Simulation summary

Q: What does r²SCAN+rVV10 give for amorphous Sb34Te66 (remark: a learned potential made the glass)?
A: The mean Z*_Sb is 3.99 e and the mean Z*_Te is -2.05 e.

Q: What does r²SCAN+rVV10 give for melt-quenched amorphous 38Al2O3–27.8La2O3–19.4Y2O3–14.8HfO2 (mol%) (remark: a learned potential made the glass)?
A: The mean Z*_Al is 2.70 e, the mean Z*_Hf is 4.57 e, the mean Z*_La is 4.02 e, the mean Z*_O is -2.25 e and the mean Z*_Y is 3.68 e.